According to r²SCAN, Ba3TaTi2O9 in P4/mmm has a conventional cell volume (15 atoms) of 197.4 Å³.
According to r²SCAN, Nb2OSi in C2 has a conventional cell volume of 110.8 Å³ and a number of formula units Z of 2.